Calculated properties

| Crystal | Symmetry | System | Functional | Remark | Result | observed |
|---|---|---|---|---|---|---|
| Ca4 Ga1 N1 | Cmcm | - | r²SCAN+rVV10 | - | volume 25.5 Å³/atom | - |
| Y2Pd2Cu | C2/m | - | DFT-r2SCAN | - | plasma frequency 3.55 eV; rms Fermi velocity 4.42 ×10⁵ m/s; resistivity times mean free path 18.7 ×10⁻¹⁶ Ω m²; lowest plasma frequency 3.10 eV; highest plasma frequency 3.80 eV; resistivity times mean free path along best axis 16.0 ×10⁻¹⁶ Ω m² | - |
| fluorite CdF₂ | Fm3̄m | - | OFR2 | - | longitudinal speed of sound 4.91 km/s; transverse speed of sound 2.25 km/s; Debye temperature 317 K | longitudinal speed of sound 4.838 km/s (fluorite, 295 K, Hill average of single-crystal constants, ultrasonic pulse), transverse speed of sound 2.26 km/s (fluorite, 295 K, Hill average of single-crystal constants, ultrasonic pulse), Debye temperature 328 K |
| C₄H₁₅N₅O₅S | P1̄ | - | r²SCAN+rVV10 shifted to the HSE06 gap | - | refractive index at 589 nm (at 34° from c) 1.54; refractive index at 589 nm (at 54° from a) 1.63; refractive index at 589 nm (at 36° from b) 1.68 | - |
| Ag1 Cl8 Cu2 Th1 | P1̄ | - | DFT-HSE06 | - | theoretical least direct gap 0.98 eV; theoretical band gap with spin-orbit coupling 0.98 eV | - |
| Cl2 O1 Si1 | P1̄ | - | DFT-HSE06 | - | theoretical least direct gap 7.24 eV; theoretical band gap with spin-orbit coupling 7.14 eV | - |
| Ag7 F31 Te6 | P1 | - | DFT-r2SCAN | - | nearest neighbours (Te–F) 1.91 Å; nearest neighbours (Ag–F) 2.32 Å | - |
| As1 Ru1 Ta1 | F4̄3m | - | DFT-r2SCAN | - | volume 17.4 Å³/atom | - |
| AuCu3-type ScIn₃ | Pm3̄m | - | DFT-r2SCAN | - | shear modulus 24 GPa; Young's modulus 65 GPa | - |
| RbBaNbS4 | P21/m | - | r²SCAN+rVV10 | - | band centre from the valence band top (filled shells, S 3p) -1.45 eV | - |
| C10H16Ag2Br4N4 | P21/c | - | r²SCAN+rVV10 | - | energy above hull 219 meV/atom; cohesive energy 4.23 eV/atom; density 2.77 g/cm³ | - |
| As2 Ge3 Te6 | R3m | positive charge carriers (holes) | r²SCAN with spin–orbit coupling | The undoped crystal's own electrons and holes change the coefficient by 10 μV/K or more up to 10²⁰ per cm³ at 300 K, up to 10²⁰ at 600 K and up to 10²⁰ at 900 K, and the second set's often at heavier doping and lower temperature too. Those values hang on the overlap, and on giving electrons and holes the same relaxation time. r2SCAN can close a real gap. HSE06 gives these bands no gap | Seebeck coefficient at 900 K (doping 1e+18 per cm³) 24 μV/K; Seebeck coefficient at 900 K (doping 1e+19 per cm³) 25 μV/K; Seebeck coefficient at 900 K (doping 1e+20 per cm³) 34 μV/K | - |
| WAl12 | Im-3 | (211) surface, ending in 2 Al over Al and, on the other side, ending in Al over Al, Al and Al | DFT-r2SCAN | - | mean surface energy 1.39 J/m²; mean tensile surface stress averaged over directions 0.7 N/m | - |
| wurtzite GaN | - | magnesium substituting for gallium adjacent to a vacant gallium site (Mg(Ga)–Va(Ga)) | DFT-r2SCAN | the host may rearrange around Mg_Ga–v_Ga(0); Mg_Ga–v_Ga can rearrange into a lower defect | transition level above valence band (0/-1) 0.42 eV | - |
| CoCmO₃ | R3̄c | - | r²SCAN+U | - | electron density of states mass 2.3 m_e; effective density of conduction states at 300 K 8.8e+19 per cm³; distance to the next conduction band of its spin 0.00 eV; hole mass 4.5 m_e; hole density of states mass 11 m_e; effective density of valence states at 300 K 9.1e+20 per cm³ | - |
| Cu1 Li1 O4 Pt1 | Imma | - | r²SCAN+U | - | spin polarisation at Fermi level 100 % | - |
| B2 Mg1 O6 Pt1 | R3̄ | conduction-band electrons | r²SCAN with spin–orbit coupling | - | highest power factor over relaxation time (300 K) 26 ×10¹⁰ W/(m K² s); highest power factor over relaxation time (600 K) 27 ×10¹⁰ W/(m K² s); highest power factor over relaxation time (900 K) 24 ×10¹⁰ W/(m K² s) | - |
| Y2AlGe2 | Immm | - | DFT-r2SCAN | - | field gradient Vzz (Y) -1.82 ×10²¹ V/m²; field gradient's asymmetry (Y) 0.78; field gradient Vzz (Al) -2.26 ×10²¹ V/m²; field gradient's asymmetry (Al) 0.57; quadrupole coupling size (Al) 8.00 MHz; highest NQR line (Al) 2.27 MHz | - |
| Ca₀.₅La₀.₅Ni₂Ge₂ | I4/mmm | statistically disordered mixed crystal | DFT-r2SCAN | - | formation energy -0.63 eV/atom | - |
| Al2 Mg1 Sc1 | P4/mmm | - | DFT-r2SCAN | - | net magnetic moment 0.00 μB/atom | - |
| Ni1 O24 P6 Ti3 V2 | R3 | - | r²SCAN+U | - | rms displacement along one axis at 0 K (Ni) 0.039 Å; rms displacement along one axis at 0 K (Ti) 0.038 Å; rms displacement along one axis at 0 K (V) 0.041 Å; rms displacement along one axis at 0 K (P) 0.038 Å; rms displacement along one axis at 0 K (O) 0.058 Å | - |
| Ag1 Cd1 Cu1 Se4 Si1 | I4̄ | - | DFT-PBEsol | - | bulk modulus 64 GPa | - |
| Ga2 Os1 | Fddd | - | DFT-r2SCAN | - | electron mass (along c) 1.1 m_e; electron mass (along b) 1.4 m_e; electron mass (along a) 1.5 m_e | - |
| HfZrO4 | Pc | Ta on Hf's site next to a vacancy of Zr, an ordered alloy | DFT-HSE06 | the host may rearrange around Ta_Hf–v_Zr(0); Ta_Hf–v_Zr can rearrange into a lower defect; the host may rearrange around v_Zr(-1); v_Zr can rearrange into a lower defect | binding energy (positive if they attract) (Ta_Hf(+1) + v_Zr(-1) → Ta_Hf–v_Zr(0)) 0.51 eV | - |
| C₃H₁₁AlOSi | C2/c | positive charge carriers (holes) | r²SCAN with spin–orbit coupling | The holes are so heavy that they may hop rather than move in bands, which the calculation assumes | Seebeck coefficient at 900 K (doping 1e+18 per cm³) 780 μV/K; Seebeck coefficient at 900 K (doping 1e+19 per cm³) 581 μV/K; Seebeck coefficient at 900 K (doping 1e+20 per cm³) 382 μV/K; Seebeck coefficient at 900 K (doping 1e+21 per cm³) 179 μV/K | - |
| Ba1 Pd4 Sn4 | I4/m | - | DFT-r2SCAN | - | bulk modulus 84 GPa | - |
| Mg1 Sc9 Zr2 | P4/mmm | - | DFT-r2SCAN | - | density 3.46 g/cm³ | - |
| Cu4 Ga1 O8 Y3 | C2/m | - | SevenNet-l3i5 (machine-learned potential) | - | bulk modulus 114 GPa | - |
| Co7 Si16 Sn1 | Fm3̄m | - | DFT-r2SCAN | - | density 5.08 g/cm³; energy above competing phases 122 meV/atom; cohesive energy 4.86 eV/atom; states at Fermi level 0.20 per eV per atom | - |
| Ga3 La2 Si1 | P6̄m2 | - | DFT-r2SCAN | - | formation energy -0.82 eV/atom | - |
| film of P(010) on NdRhO₃(100) | - | - | r²SCAN+rVV10 | - | work of separation 1.09 J/m²; shortest distance across 1.54 Å; interface dipole 0.30 eV | - |
| MnPt5Ag2 | I4/mmm | - | DFT-r2SCAN | - | site moments (Mn) 4.09 μB | - |